LuVO3 perovskite by r2SCAN+DMFT at 600 K, paramagnetic → largest instantaneous local magnetic moment along one axis from DMFT 2.12 Bohr magnetons, largest long-lived local moment along one axis in paramagnetic DMFT 1.92 Bohr magnetons, paramagnetic bandgap E_g calculated with DMFT 1.3 eV